DFT results

## CaPt3 in R-3m
r2SCAN meta-GGA results
energy above hull: 0.0 meV/atom
cohesive energy: 5.61 eV/atom
states at Fermi level: 0.52 per eV per atom
unenhanced Sommerfeld coefficient: 4.92 mJ/(mol K²)
density: 14.14 g/cm³
formation energy with spin-orbit coupling: -0.798 eV/atom

## In$_{2}$YBa in P4/mmm, no. 123
r2SCAN meta-GGA results
energy above hull: 24 meV/atom
cohesive energy: 3.32 eV/atom
states at Fermi level: 0.62 per eV per atom
unenhanced Sommerfeld coefficient: 5.84 mJ/(mol K²)
density: 5.91 g/cm³

## PtIr$_{3}$La$_{6}$ in P2$_{1}$/m, no. 11
r2SCAN meta-GGA results
energy above hull: 3 meV/atom
cohesive energy: 5.90 eV/atom
states at Fermi level: 0.63 per eV per atom
unenhanced Sommerfeld coefficient: 14.8 mJ/(mol K²)
density: 9.13 g/cm³
formation energy with spin-orbit coupling: -0.798 eV/atom

## Zr2Pt3 in Cmcm
r2SCAN meta-GGA results
energy above hull: 38 meV/atom
cohesive energy: 6.83 eV/atom
states at Fermi level: 0.47 per eV per atom
unenhanced Sommerfeld coefficient: 5.60 mJ/(mol K²)
density: 14.18 g/cm³
formation energy with spin-orbit coupling: -1.114 eV/atom

## Rh$_{6}$HfSc$_{5}$ in Cmmm, no. 65
r2SCAN meta-GGA results
energy above hull: 0.0 meV/atom
cohesive energy: 5.98 eV/atom
states at Fermi level: 0.49 per eV per atom
unenhanced Sommerfeld coefficient: 13.8 mJ/(mol K²)
density: 8.46 g/cm³
formation energy with spin-orbit coupling: -1.052 eV/atom

## BiSn3Se6 in P21/m
r2SCAN+rVV10 results
energy above hull: 42 meV/atom
cohesive energy: 3.33 eV/atom
states at Fermi level: 0.23 per eV per atom
unenhanced Sommerfeld coefficient: 5.4 mJ/(mol K²)
density: 6.25 g/cm³
formation energy with spin-orbit coupling: -0.379 eV/atom

## Fe$_{2}$NbZr in Fm$\bar{3}$m, no. 225
r2SCAN meta-GGA results
energy above hull: 176 meV/atom
cohesive energy: 5.34 eV/atom
states at Fermi level: 0.72 per eV per atom
unenhanced Sommerfeld coefficient: 6.80 mJ/(mol K²)
density: 8.01 g/cm³

## Mn2Co2NiRhAl2 in P-4m2
r2SCAN meta-GGA results
energy above hull: 53 meV/atom
cohesive energy: 4.68 eV/atom
states at Fermi level: 0.30 per eV per atom
unenhanced Sommerfeld coefficient: 5.60 mJ/(mol K²)
density: 7.56 g/cm³

## Sn$_{2}$AgCuSc$_{2}$ in P3m1, no. 156
r2SCAN meta-GGA results
energy above hull: 23 meV/atom
cohesive energy: 4.09 eV/atom
states at Fermi level: 0.16 per eV per atom
unenhanced Sommerfeld coefficient: 2.22 mJ/(mol K²)
density: 6.79 g/cm³
formation energy with spin-orbit coupling: -0.532 eV/atom

## TiPH in P$\bar{6}$m2, no. 187
r2SCAN meta-GGA results
energy above hull: 0.0 meV/atom
cohesive energy: 4.36 eV/atom
states at Fermi level: 0.04 per eV per atom
unenhanced Sommerfeld coefficient: 0.30 mJ/(mol K²)
density: 4.15 g/cm³

## BiZnCa in C2/m, no. 12
r2SCAN+rVV10 results
energy above hull: 90 meV/atom
cohesive energy: 2.73 eV/atom
states at Fermi level: 0.03 per eV per atom
unenhanced Sommerfeld coefficient: 0.18 mJ/(mol K²)
density: 6.31 g/cm³
formation energy with spin-orbit coupling: -0.563 eV/atom

## CuAgSn in F-43m
r2SCAN meta-GGA results
energy above hull: 86 meV/atom
cohesive energy: 3.26 eV/atom
states at Fermi level: 0.34 per eV per atom
unenhanced Sommerfeld coefficient: 2.43 mJ/(mol K²)
density: 8.39 g/cm³
formation energy with spin-orbit coupling: 0.088 eV/atom

## SrPt2Al2 in P4/nmm
r2SCAN meta-GGA results
energy above hull: 11 meV/atom
cohesive energy: 5.13 eV/atom
states at Fermi level: 0.47 per eV per atom
unenhanced Sommerfeld coefficient: 5.55 mJ/(mol K²)
density: 8.94 g/cm³
formation energy with spin-orbit coupling: -1.036 eV/atom

## Ce$_{5}$Si$_{3}$ in P6$_{3}$/mcm, no. 193
r2SCAN meta-GGA results
energy above hull: 30 meV/atom
cohesive energy: 4.84 eV/atom
states at Fermi level: 1.13 per eV per atom
unenhanced Sommerfeld coefficient: 21.36 mJ/(mol K²)
density: 5.95 g/cm³
lab value: Ce5Si3 (Cr5B3 type, I4/mcm): Sommerfeld coefficient 1248 mJ/(mol K²) (low-temperature value, magnetically ordered state, zero field); Ce5Si3 (I4/mcm): density 6.079 g/cm³ (X-ray)

## Ga$_{2}$PdIrLa in P4/nmm, no. 129
r2SCAN meta-GGA results
energy above hull: 6 meV/atom
cohesive energy: 5.01 eV/atom
states at Fermi level: 0.76 per eV per atom
unenhanced Sommerfeld coefficient: 8.90 mJ/(mol K²)
density: 9.94 g/cm³
formation energy with spin-orbit coupling: -0.836 eV/atom

## AuCuMn in I4mm, no. 107
r2SCAN meta-GGA results
energy above hull: 38 meV/atom
cohesive energy: 3.71 eV/atom
states at Fermi level: 0.27 per eV per atom
unenhanced Sommerfeld coefficient: 1.89 mJ/(mol K²)
density: 11.91 g/cm³
formation energy with spin-orbit coupling: -0.206 eV/atom

## RbTlBr2Cl in I4/mcm
r2SCAN+rVV10 results
energy above hull: 67 meV/atom
cohesive energy: 2.80 eV/atom
states at Fermi level: 0.21 per eV per atom
unenhanced Sommerfeld coefficient: 2.55 mJ/(mol K²)
density: 4.62 g/cm³
formation energy with spin-orbit coupling: -1.286 eV/atom

## IrRh$_{2}$V$_{3}$ in Cmmm, no. 65
r2SCAN meta-GGA results
energy above hull: 40 meV/atom
cohesive energy: 5.80 eV/atom
states at Fermi level: 0.85 per eV per atom
unenhanced Sommerfeld coefficient: 12.06 mJ/(mol K²)
density: 11.2 g/cm³
formation energy with spin-orbit coupling: -0.465 eV/atom

## FeSn2 in Fm-3m
r2SCAN meta-GGA results
energy above hull: 206 meV/atom
cohesive energy: 3.52 eV/atom
states at Fermi level: 0.50 per eV per atom
unenhanced Sommerfeld coefficient: 3.54 mJ/(mol K²)
density: 7.45 g/cm³
formation energy with spin-orbit coupling: 0.208 eV/atom

## Ga$_{2}$Cu$_{2}$YLa$_{2}$ in R$\bar{3}$m, no. 166
r2SCAN meta-GGA results
energy above hull: 44 meV/atom
cohesive energy: 4.09 eV/atom
states at Fermi level: 0.58 per eV per atom
unenhanced Sommerfeld coefficient: 9.59 mJ/(mol K²)
density: 6.88 g/cm³

## La4SnBi2Te in I-4m2
r2SCAN+rVV10 results
energy above hull: 12 meV/atom
cohesive energy: 4.86 eV/atom
states at Fermi level: 0.16 per eV per atom
unenhanced Sommerfeld coefficient: 2.96 mJ/(mol K²)
density: 7.13 g/cm³
formation energy with spin-orbit coupling: -1.361 eV/atom

## CaMoB4 in P6/mmm
r2SCAN meta-GGA results
energy above hull: 75 meV/atom
cohesive energy: 5.80 eV/atom
states at Fermi level: 0.19 per eV per atom
unenhanced Sommerfeld coefficient: 2.70 mJ/(mol K²)
density: 4.95 g/cm³

## GaRhLa$_{4}$ in C2/c, no. 15
r2SCAN meta-GGA results
energy above hull: 47 meV/atom
cohesive energy: 4.52 eV/atom
states at Fermi level: 0.78 per eV per atom
unenhanced Sommerfeld coefficient: 10.98 mJ/(mol K²)
density: 6.81 g/cm³

## Zn$_{2}$AgRhBa$_{4}$ in P$\bar{6}$m2, no. 187
r2SCAN+rVV10 results
energy above hull: 21 meV/atom
cohesive energy: 2.90 eV/atom
states at Fermi level: 0.68 per eV per atom
unenhanced Sommerfeld coefficient: 12.88 mJ/(mol K²)
density: 4.89 g/cm³